DFT (r2SCAN) gives HfTa5Mo4 [P4/mmm] a volume of 17.3 Å³/atom.
DFT (r2SCAN) predicts that Ca3Pd7In2 intermetallic [R-3m] has a field gradient Vzz (In) of -15.1 ×10²¹ V/m², a field gradient's asymmetry (In) of 0.00, a quadrupole coupling size (In) of 282 MHz and a highest NQR line (In) of 46.9 MHz.
r2SCAN with HSE06 band edges predicts that Li incorporated on the Sr sublattice (Li_{Sr}) in barium strontium tungsten oxide (Ba2SrWO6) [R-3] has a transition level above valence band (+1/-1) of 1.20 eV and a transition level below conduction band (+1/-1) of 3.24 eV.
Boltzmann transport with scattering in proportion to the density of states (r2SCAN's bands fitted to HSE06's, with spin-orbit coupling) predicts that AgGa3Sb2Te2 [P-4m2] (temperature: 900, bands: hse06) has a Seebeck coefficient without doping at 900 K, with scattering in proportion to the density of states of -214 μV/K.
DFT (r2SCAN) predicts that Hf2TiFe3 [P4/mmm] has a unscreened plasma energy of free electrons of 3.47 eV, a least unscreened plasma energy over polarisations of 3.13 eV, a lowest plasmon of 16.00 eV, a sunlight absorbed by an opaque piece of 46 %, a daylight through a 10 nm film of 17 % and a width of hyperbolic range of 0.00 eV.
DFT (r2SCAN) gives the Mössbauer hyperfine parameters of 189Os in lithium thallium osmium oxide (LiTlOs2O8) [C2/m] an isomer shift against a source of ¹⁸⁹Ir (Os) of -2.67 mm/s.
DFT (r2SCAN) predicts that titanium niobium tin boride (TiNbSnB) [P-6m2] has an electrons per atom (filled shells, Sn 5p) of 2.7, a band centre from the Fermi level (filled shells, Sn 5p) of -3.30 eV, an electrons per atom (filled shells, B 2p) of 2.5 and a band centre from the Fermi level (filled shells, B 2p) of -2.65 eV.
DFT (r2SCAN) gives Ba2Au7Ga12 intermetallic [P-3] a mean Bader basin volume (Ba) of 25.2 Å³, a mean Bader basin volume (Au) of 25.3 Å³ and a mean Bader basin volume (Ga) of 16.4 Å³.
r2SCAN+rVV10 gives body-centered cubic Ra(111)/hexagonal InN(0001)A a shortest distance across of 2.48 Å and an interface dipole of -1.99 eV.
DFT (r2SCAN) gives Sc5Pt6Al intermetallic [Immm] a reflectance (450 nm) of 23 %, a reflectance (550 nm) of 50 %, a reflectance (633 nm) of 65 % and a reflectance (650 nm) of 68 %.
DFT (r2SCAN) predicts that ScNb2Al intermetallic [P4/mmm] has a states at the Fermi level per eV per atom of its element (Sc 3d) of 0.60, a states at the Fermi level per eV per atom of its element (Nb 4d) of 0.75 and a states at the Fermi level per eV per atom of its element (Al 3p) of 0.11.
Experiment gives CrO2 (P42/mnm) a saturation moment per atom of 0.677 μB (extrapolated to 0 K). DFT (r2SCAN) gives chromium oxide (CrO2) [I4/m] a magnetic moment of 0.67 μB/atom.
BEEF-vdW predicts that Br incorporated on the Te sublattice (Br_{Te}) (5-fold site) in lanthanum telluride (La4Te7) [Cmm2] (1 in 21) has a density of states within about 0.4 eV of the Fermi level of 0.237 states/eV per atom.
r2SCAN+D3(BJ) predicts that LuSe5 [Cmcm] (-3% biaxial strain in the (010) plane) has a volume of 25.4 Å³/atom.
r2SCAN+rVV10 gives K2GeBr2Cl2 [I4/mmm] an electrons per atom (filled shells, K 3p) of 6.0, a band centre from the valence band top (filled shells, K 3p) of -14.09 eV, an electrons per atom (filled shells, Ge 4s) of 1.9, a band centre from the valence band top (filled shells, Ge 4s) of -6.87 eV, an electrons per atom (filled shells, Ge 4p) of 1.6 and an electrons per atom (filled shells, Br 4p) of 5.6.
r2SCAN+rVV10 gives Tl3PaSb3S8 [R-3m] an electrons per atom (filled shells, Tl 6s) of 1.9, a band centre from the Fermi level (filled shells, Tl 6s) of -5.68 eV, an electrons per atom (filled shells, Tl 6p) of 0.9, an electrons per atom (filled shells, Pa 6d) of 2.5, an electrons per atom (filled shells, Pa 5f) of 1.8 and a band centre from the Fermi level (filled shells, Pa 5f) of -1.42 eV.